Simulation summary

At the r²SCAN level, EuBe2(BO3)2 (Fddd) shows a magnetisation of 0.73 T.
According to DFT-LDA, the (110) face of MnPd4Al5 (#123) (d_slab = 8.5 Å) has a work function of 4.79 eV.
At the r2SCAN+rVV10 with HSE06 band edges level, LaPt2(111) (Fd-3m) on top of K2Se(111) (Fm-3m) (remark: this method failed a lab check: a barrier's change between two metals on one substrate) shows an electron barrier of 0.0328 eV and a hole barrier of 2.93 eV.
At the r2SCAN+D3(BJ) level, Zr2SnPtSe8 (#156) (+3% biaxial strain parallel to (0001), zero out-of-plane strain) shows a lowest optical phonon at the zone centre (negative if imaginary) of 13.94 cm⁻¹.
According to CHGNet 0.3.0 (machine-learned potential), tetragonal Nb4N3 (sheared by +4.5% between the [001] and [100] axes) has an energy relative to the unstrained cell of 1.705 meV/atom and a shear stress of 1.217 GPa.
According to r2SCAN with spin–orbit coupling, positive charge carriers (holes) in half-Heusler NbIrGe (remark: The undoped crystal's own electrons and holes change the coefficient by 10 μV/K or more up to 10¹⁹ per cm³ at 900 K, and the second set's often at heavier doping and lower temperature too. Those values hang on the gap, and on giving electrons and holes the same relaxation time. HSE06 gives these bands a gap of 1.27 eV) has a Seebeck coefficient at 900 K (doping 1e+18 per cm³) of 18 μV/K, a Seebeck coefficient at 900 K (doping 1e+19 per cm³) of 565 μV/K, a Seebeck coefficient at 900 K (doping 1e+20 per cm³) of 415 μV/K and a Seebeck coefficient at 900 K (doping 1e+21 per cm³) of 228 μV/K.
At the r2SCAN+rVV10 level, Y4PTe2S (#10) shows an elastic constant (C44) of 64.6 GPa, an elastic constant (C55) of 64.3 GPa, an elastic constant (C66) of 52.4 GPa, an elastic constant (C15) of -24.0 GPa, an elastic constant (C25) of 23.5 GPa and an elastic constant (C35) of -0.2 GPa.
At the r²SCAN level, NaCuPS4 (#140) shows a computed band gap of 0.54 eV.